DFT results

| formula | symmetry | method | Sommerfeld parameter γ [mJ/(mol K²)] |
|---|---|---|---|
| tetragonal VNiGa | I4mm | PBEsol+DMFT | 6.444 |
| rhombohedral TaZr3Mo3Al | R3 | PBEsol+DMFT | 18.096 |